Computed values

orthorhombic CuSeSrTe2Y (space group Cmcm, orthorhombic) by r2SCAN+rVV10 shifted to the HSE06 gap => calculated offset of the absorption onset above the band gap 0.51 eV, optical absorption edge at 10 μm⁻¹ (direct transitions only) 2.97 eV, absorption coefficient at 589 nm from direct transitions 2.3 per μm, η_max of an ideal 0.5 μm thick solar cell (direct transitions only) 16.6 %
tetragonal AlBiNi2Zr2 (space group I-42d, tetragonal) by r2SCAN+SOC (remark: The undoped crystal's own electrons and holes change the coefficient by 10 μV/K or more up to 10¹⁹ per cm³ at 600 K and up to 10²⁰ at 900 K, and the second set's often at heavier doping and lower temperature too. Those values, of which some even have their sign reversed, hang on the gap, and on giving electrons and holes the same relaxation time. HSE06 gives these bands a gap of 0.68 eV) => intrinsic conductivity normalised by the relaxation time τ at 600 K 0.026 ×10¹⁸ per Ω m s, intrinsic conductivity normalised by the relaxation time τ at 900 K 0.43 ×10¹⁸ per Ω m s
Cs2RhOCl5 (space group Cmcm) by hybrid DFT (HSE06) => calculated smallest direct band-gap energy Eg,dir 2.62 eV
tetragonal AmBi2IO4 (space group P4/mmm, tetragonal) by DFT (r2SCAN) => m*_DOS (electrons) 0.26 m₀, effective DOS Nc (T = 300 K) 3.3e+18 cm⁻³, separation between the lowest conduction band and the next one of the same spin 1.00 eV, effective mass of holes 27 m₀, hole density-of-states effective mass 28 m₀, Nv at 300 K 3.8e+21 cm⁻³
Ba3ScIr2O9 (space group P-3m1), 193Ir Mössbauer spectrum by DFT (r2SCAN) => Ir isomer shift relative to Ir metal -0.83 mm/s
HfCo2Si2 (space group I4/mmm), neutral Co vacancy, Co-rich by DFT (r2SCAN) => formation energy before relaxation 1.89 eV, change in total magnetic moment 0.0 μB
monoclinic BiSb3Te6 (space group P21/m, monoclinic), tellurium vacancy, site 2e at 0.57 0.25 0.89, in the growth that favours it most by r2SCAN+rVV10 with HSE06 band edges (remark: further charges may be stable) => energy of formation for net charge +2 with the electron chemical potential at the VBM 0.84 eV, energy of formation for net charge +1 with the electron chemical potential at the VBM 1.20 eV, energy of formation for net charge 0 with the electron chemical potential at the VBM 1.47 eV
orthorhombic In2Ti3Zn2 (space group Cmmm, orthorhombic) by DFT (r2SCAN) => modulus of the indium nuclear quadrupole coupling e²Qq/h 217 MHz, highest NQR transition frequency for In 35.7 MHz
triclinic Nb2O9Sr4 (space group P1, triclinic) by r2SCAN shifted to the HSE06 gap => refractive index extrapolated to infinite wavelength 1.90, high-frequency dielectric constant ε∞ 3.60, 589 nm refractive index 1.93, Δn (long-wavelength limit) 0.041, refractive-index anisotropy at 589 nm 0.046, Vd 34
tetragonal C4Hf3Ta (space group P4/mmm, tetragonal) by DFT (r2SCAN) => electron-phonon resistivity at 300 K 16.9 micro-ohm cm
tetragonal CsIK2O (space group P4/mmm, tetragonal) by r2SCAN+rVV10 => m*_DOS (electrons) 0.38 m₀, effective DOS Nc (T = 300 K) 5.8e+18 cm⁻³, CB1–CB2 separation 0.33 eV, effective mass of holes 1.1 m₀, hole density-of-states effective mass 3.9 m₀, Nv at 300 K 1.9e+20 cm⁻³
cubic InRhTb4 (space group F-43m, cubic) by DFT (r2SCAN) => Tb 5d projected DOS at the Fermi level (states/eV per Tb atom) 0.61, Rh 4d projected DOS at the Fermi level (states/eV per Rh atom) 0.16, In 5s projected DOS at the Fermi level (states/eV per In atom) 0.011, In 5p projected DOS at the Fermi level (states/eV per In atom) 0.34
monoclinic KMgO4P (space group P21/c, monoclinic) by r2SCAN shifted to the HSE06 gap => optical absorption edge at 1 μm⁻¹ (direct transitions only) 7.73 eV, calculated offset of the absorption onset above the band gap 1.23 eV, optical absorption edge at 10 μm⁻¹ (direct transitions only) 8.35 eV, absorption coefficient at 589 nm from direct transitions 0.00 per μm, η_max of an ideal 0.5 μm thick solar cell (direct transitions only) 0.0 %
monoclinic HfNi2Si3Ti2 (space group Pm, monoclinic) by HISS => electronic density of states near the Fermi level (within about 0.4 eV) 0.534 states/eV per atom
monoclinic Pd5Pt (space group C2/m, monoclinic) by DFT (r2SCAN) => C11 294 GPa, C12 155 GPa, C13 142 GPa, C22 292 GPa, C23 144 GPa, C33 309 GPa
trigonal CaF6GaLi (space group P-31c, trigonal) by DFT (r2SCAN) => C11 115 GPa, C12 46.5 GPa, C13 53.6 GPa, C33 103 GPa, C44 49.4 GPa, C15 16.9 GPa
rhombohedral CH6BF4N3 (space group R3m, rhombohedral), at 4 GPa by PBEsol+D3(BJ) => harmonic average of the effective mass of holes over crystal directions 2.811 m₀
tetragonal Al2CoMn2Ni2Pt (space group P-4m2, tetragonal) by r2SCAN+SOC => spin magnetization μ₀M 1.18 T
SrRuPdGe2 (space group I-4m2) by DFT (r2SCAN) => shear modulus G 56.6 GPa, Young's modulus of elasticity 140 GPa, Poisson's ratio σ 0.23, D_calc 7.54 g/cc, B 81.4 GPa, universal anisotropy index A^U 0.66
tetragonal LaMgSn (space group I4/mmm, tetragonal) by OFR2 => electronic density of states near the Fermi level (within about 0.2 eV) 0.502 states/eV per atom
hexagonal AlCuSc (space group P-62m, hexagonal) by DFT (r2SCAN) => mean Sc Bader volume 11.4 Å³, mean Cu Bader volume 23.9 Å³, mean Al Bader volume 14.2 Å³
orthorhombic GaS6Y3 (space group Cmc21, orthorhombic), electrons by r2SCAN+SOC => maximum PF/τ at 300 K 15 ×10¹⁰ W/(m K² s), maximum PF/τ at 600 K 31 ×10¹⁰ W/(m K² s), maximum PF/τ at 900 K 39 ×10¹⁰ W/(m K² s)
Pb2Ti3O8 (space group C2/m), electrons by r2SCAN+SOC => maximum PF/τ at 300 K 5.8 ×10¹⁰ W/(m K² s), maximum PF/τ at 600 K 16 ×10¹⁰ W/(m K² s), maximum PF/τ at 900 K 23 ×10¹⁰ W/(m K² s)
orthorhombic Ni3W (space group Pmmn, orthorhombic) by DFT (r2SCAN) => bulk modulus B 273 GPa